First-principles data

Task: estimate the r²SCAN+rVV10 result for a (20-21)-oriented hexagonal hafnium telluride Hf2Te surface in P6_3/mmc, No. 194.
Answer: work function 3.97 eV

Q: What does HSE06 hybrid DFT give for a (001)-oriented orthorhombic tungsten molybdenum silicide WMo2Si6 surface in Fmmm, No. 69 (20.3 Å film)?
A: The work function is 3.94 eV.

Q: What does r2SCAN meta-GGA give for the (001) surface of tetragonal CaTaRh2 intermetallic in P4/mmm, No. 123 (terminated by a half-occupied layer of Ca over Rh)?
A: The work function is 2.07 eV.

Q: What does r2SCAN meta-GGA give for a (101)-oriented tetragonal hafnium rhodium antimonide Hf5RhSb2 surface in I4/mcm, No. 140 (9.8 Å film)?
A: The work function is 3.71 eV.

Task: estimate the r2SCAN meta-GGA result for the (10-10) surface of hexagonal Zr3RhPd2Al3 intermetallic in P-62m, No. 189 (terminated by Zr over Pd).
Answer: work function 3.69 eV

Q: What does r2SCAN meta-GGA give for the (103) surface of ThMn2Ge2 in I4/mmm?
A: The work function is 3.77 eV.

Q: What does r2SCAN meta-GGA give for the (113) surface of NbPd6In in P4/mmm?
A: The work function is 4.63 eV.

Task: estimate the r2SCAN meta-GGA result for the (001) surface of tetragonal ScPtAg intermetallic in P4/nmm, No. 129 (8.7 Å film).
Answer: work function 4.58 eV

Task: estimate the r²SCAN+rVV10 result for the (10-14) surface of rhombohedral Pd2CuAg intermetallic in R-3m, No. 166.
Answer: work function 4.96 eV

Task: estimate the r2SCAN meta-GGA result for the (10-10) surface of LuAgSn in P-62m (ending in Ag over LuAgSn).
Answer: work function 4.36 eV

Q: What does r2SCAN meta-GGA give for a (10-10)-oriented hexagonal cobalt germanide Co7Ge4 surface in P-6m2, No. 187 (terminated by 4 Co over Co2Ge2)?
A: The work function is 4.93 eV.

Task: estimate the r2SCAN meta-GGA result for a (10-10)-oriented hexagonal scandium tantalum nitride Sc3TaN4 surface in P6_3/mmc, No. 194.
Answer: work function 2.92 eV

Q: What does r2SCAN meta-GGA give for a (203)-oriented orthorhombic titanium tantalum carbide Ti2TaC3 surface in Pnma, No. 62?
A: The work function is 3.87 eV.

Q: What does r2SCAN meta-GGA give for a (103)-oriented tetragonal uranium rhodium germanide URh2Ge2 surface in I4/mmm, No. 139 (terminated by Rh over Ge)?
A: The work function is 4.11 eV.

Q: What does r2SCAN meta-GGA give for the (100) surface of tetragonal WBe12 intermetallic in I4/mmm, No. 139 (terminated by WBe4 over Be)?
A: The work function is 5.13 eV.

Q: What does BEEF-vdW give for the (100) surface of TiAl5 in Cmmm (7.9 Å film)?
A: The work function is 4.54 eV.